First-principles data

formula  symmetry  case  theory  result
triclinic Co(SO4)F  P-1, No. 2  300 K  r2SCAN+U  upper cut-off frequency enclosing 50% of the integrated spectral thermal conductivity κ(ω) 73 cm⁻¹; upper cut-off frequency enclosing 90% of the integrated spectral thermal conductivity κ(ω) 249 cm⁻¹
orthorhombic BaMgGaAl2  Imm2, No. 44  -  r2SCAN meta-GGA  density of states at the Fermi level 0.36 per eV per atom
geikielite (MgTiO3)  R-3, No. 148  (10-14) face, O-terminated, with 2 O beneath, from the bulk band edges  r2SCAN meta-GGA  E_vac − E_CBM 3.59 eV
Ta2O5 (111) on top of CaZnF4 (112)  -  -  r2SCAN+rVV10  work of separation 1.20 J m-2; shortest interfacial contact distance 2.01 Å; dipole potential step across the interface 0.56 eV
tetragonal TbZrSb (101)  I4/mmm, No. 139  terminated by half a plane of Zr, with Tb beneath  r2SCAN+rVV10  vacuum work function 3.05 eV
hexagonal SrGa2 (10-10)  P6/mmm, No. 191  terminated by half a plane of Sr, with Ga beneath  r2SCAN meta-GGA  surface relaxation Δz of the outer Sr atoms (relative to the slab center, outward positive) -0.09 Å
rhombohedral UHICl  R3m, No. 160  -  r2SCAN+rVV10  number of 5p electrons per iodine atom in filled states 5.1; occupied I 5p band center relative to the valence band maximum -3.64 eV; number of 3p electrons per chlorine atom in filled states 5.3; occupied Cl 3p band center relative to the valence band maximum -5.44 eV
hexagonal MgIn5  P-6m2, No. 187  -  r2SCAN meta-GGA  number of 5s electrons per indium atom in filled states 1.4; centroid of the occupied In 5s PDOS (EF = 0) -4.55 eV; number of 5p electrons per indium atom in filled states 1.8; centroid of the occupied In 5p PDOS (EF = 0) -3.48 eV
ZrSi2 (010) on top of CaS (100)  -  -  r2SCAN+rVV10  shortest interfacial contact distance 2.65 Å
orthorhombic RbAc2CuS4  Cmcm, No. 63  -  r2SCAN+rVV10  shortest Cu–S bond length 2.34 Å; shortest Ac–S bond length 2.87 Å; shortest Rb–S bond length 3.41 Å
tetragonal Ni2PtGe  I4/mcm, No. 140  -  r2SCAN meta-GGA  Ge quadrupolar coupling constant CQ (absolute value) 16.7 MHz; maximum germanium nuclear quadrupole resonance (NQR) frequency 2.78 MHz
Ba2AuN  R-3m  (11-20) surface, 6.0 Å film  WC  surface IP 2.20 eV